Crystal & Symmetry & Theory & Result \\
\hline
Ta₄W₅ & I4/mmm & HSE06 & conventional cell volume 299.8 Å³; number of formula units Z 2 \\
Pd3Ni5 & P4/mmm & EAM (force field) & conventional cell volume 100.6 Å³; number of atoms in the cell 8 \\
MnNi₂O₄ & Fd-3m & PBE+U & conventional cell volume (56 atoms) 590.8 Å³ \\
C₂Ge₅PbSi₆ & R3m & r²SCAN & conventional cell volume (hexagonal axes, 42 atoms) 811.0 Å³; volume per atom 19.31 Å³ \\
MgCd4S5 & Imm2 & PBEsol & conventional cell volume 484.9 Å³; number of formula units Z 2 \\
Co₂Pd & I4/mcm & EAM (force field) & conventional cell volume 163.7 Å³; number of atoms in the cell 12; volume per atom 13.64 Å³ \\
CGaNbSc₂ & P4/mmm & HSE06 & conventional cell volume 83.57 Å³; number of formula units Z 1 \\
Be₂Co₂Zr & I4/mmm & r²SCAN & conventional cell volume (Z = 2) 116.9 Å³ \\